We ran r2SCAN+U on monoclinic TiCuGdLaO6 (No. 7) and found that its min ω_opt(Γ) is 75 cm⁻¹.

When monoclinic IrBa3O6 (No. 12) is calculated with DFT-r2SCAN, the min ω_opt(Γ) is 73 cm⁻¹.

We ran r2SCAN+U on orthorhombic Li2NiMnP2O8 (No. 26) and found that its min ω_opt(Γ) is 104 cm⁻¹.